Calculated properties

Ca3ScNBiSb (#15) by GAM -> volume of the conventional unit cell 729.6 Å³, number of formula units Z 4
KLiTe (#129) by r2SCAN+rVV10 -> unit cell volume (Z = 2) 176.6 Å³
MoAl2 (#141) by SevenNet-l3i5 (machine-learned potential) -> unit cell volume 367.1 Å³, number of atoms in the cell 24
YRh2Si (P63/mmc) by r2SCAN -> unit cell volume (24 atoms) 397.0 Å³
InRu2Al3 (P4/mmm) by PET-OMAD-S (machine-learned potential) (remark: doubtful: it relaxed to a cell whose proportions differ from the given one's by over 8%) -> conventional cell volume 92.65 Å³, number of formula units Z 1, volume per atom 15.44 Å³
KLi2Sb (Amm2) by HSE06 -> conventional cell volume (8 atoms) 236.5 Å³, volume per atom 29.57 Å³
LiNaAl2Se4 (#38) by PBEsol -> cell volume V 395.9 Å³, number of formula units Z 2, volume per atom 24.75 Å³
Ta2FeCoIr2Zn2 (P-4m2) by r2SCAN -> volume of the unit cell 113.1 Å³, number of atoms in the cell 8, volume per atom 14.14 Å³
Sr3Zr2S4Te3 (I4mm) by MACE-MPA-0 (machine-learned potential) -> unit-cell volume 750.4 Å³, number of formula units Z 2
double perovskite Ba2CaMoO6 by PBEsol -> conventional cell volume (40 atoms) 582.5 Å³
SrPr2Sc2O7 (#36) by r2SCAN+rVV10 -> cell volume 667.7 Å³, number of atoms in the cell 48
SrNbO3 (#127) by SevenNet-0 (machine-learned potential) -> unit-cell volume (Z = 2) 135.9 Å³, volume per atom 13.59 Å³
stannite-type copper cadmium tin selenide by LDA -> cell volume V 375.7 Å³, number of formula units Z 2
Zr2MoRu3Si3 (#38) by PET-OMat-S (machine-learned potential) -> unit-cell volume (18 atoms) 276.8 Å³, volume per atom 15.38 Å³
Li2TlPO4 (#121) by HSE06 -> unit cell volume 202.2 Å³, number of atoms in the cell 16
MgSnO2 (#99) by PBE+D3(BJ) -> unit-cell volume 68.78 Å³, number of atoms in the cell 4